LaBi3Se4 [Pm-3m] was studied in PBE, where its unit-cell volume equals 238.1 Å³ and its number of atoms in the cell equals 8. Ti16O31 [Imm2] was studied in r2SCAN, where its unit-cell volume equals 1092 Å³ and its number of atoms in the cell equals 94.